Computed values

Fe2AuAl in P4mm; r2SCAN; average Bader volume of Fe: 13.0 Å³; average Bader volume of Au: 21.9 Å³; average Bader volume of Al: 7.2 Å³
Hg4MgSc2Li in R-3m, #166; r2SCAN; average Bader volume of Li: 3.7 Å³; average Bader volume of Sc: 12.0 Å³; average Bader volume of Mg: 6.5 Å³; average Bader volume of Hg: 31.5 Å³
NaNpCl6 in C2/m; r²SCAN+rVV10; average Bader volume of Na: 9.3 Å³; average Bader volume of Np: 16.9 Å³; average Bader volume of Cl: 32.9 Å³
NaPd6Si4 in P-6m2; r2SCAN; average Bader volume of Na: 8.1 Å³; average Bader volume of Pd: 17.5 Å³; average Bader volume of Si: 13.2 Å³
GaZnPd2La in I-4m2, #119; r2SCAN; average Bader volume of La: 22.4 Å³; average Bader volume of Pd: 22.4 Å³; average Bader volume of Zn: 14.9 Å³; average Bader volume of Ga: 16.3 Å³
In2Fr2As2O in C2/m, #12; r²SCAN+rVV10; average Bader volume of Fr: 40.6 Å³; average Bader volume of In: 20.8 Å³; average Bader volume of As: 35.8 Å³; average Bader volume of O: 17.7 Å³
Cu4ScY2Si4 in Immm, #71; r2SCAN; average Bader volume of Y: 14.2 Å³; average Bader volume of Sc: 11.8 Å³; average Bader volume of Cu: 14.2 Å³; average Bader volume of Si: 20.2 Å³
Sn2PdCa in P2_1/m, #11; r2SCAN; average Bader volume of Ca: 15.4 Å³; average Bader volume of Pd: 25.0 Å³; average Bader volume of Sn: 29.1 Å³
AlLaBa2S5 in Cmc2_1, #36; r²SCAN+rVV10; average Bader volume of Ba: 26.2 Å³; average Bader volume of La: 21.1 Å³; average Bader volume of Al: 5.7 Å³; average Bader volume of S: 33.2 Å³
Fe7CoSr8O24 in Pm-3m, #221; r²SCAN+U; average Bader volume of Sr: 15.0 Å³; average Bader volume of Co: 6.9 Å³; average Bader volume of Fe: 6.6 Å³; average Bader volume of O: 11.8 Å³
Ir5Ni in Amm2, #38; r2SCAN; average Bader volume of Ni: 9.8 Å³; average Bader volume of Ir: 14.5 Å³
FeIF3 in P2_1/c, #14; r²SCAN+U; average Bader volume of Fe: 8.2 Å³; average Bader volume of I: 42.4 Å³; average Bader volume of F: 16.2 Å³
Ga2Au3Cu4 in C2/m, #12; r2SCAN; average Bader volume of Cu: 11.8 Å³; average Bader volume of Au: 19.0 Å³; average Bader volume of Ga: 12.3 Å³
VGd3O7 in C222_1, #20; r2SCAN; average Bader volume of Gd: 14.4 Å³; average Bader volume of V: 6.3 Å³; average Bader volume of O: 13.6 Å³
Al2La4O9 in P2_1/c, #14; r2SCAN; average Bader volume of La: 19.1 Å³; average Bader volume of Al: 3.6 Å³; average Bader volume of O: 16.9 Å³
Sr2ZnAs2 in P-6m2; r²SCAN+rVV10; average Bader volume of Sr: 20.3 Å³; average Bader volume of Zn: 19.0 Å³; average Bader volume of As: 38.2 Å³